{"compound": "ZnGaAlSiN4", "space_group": "Pc", "method": "the Bethe-Salpeter equation (on r2SCAN's bands)", "S1 exciton binding energy (BSE) [eV]": 0.174, "E(first bright exciton) − E(S1) [meV]": 0.000, "energy difference ΔE between the first non-dark singlet state and the lowest singlet state [meV]": 0.000}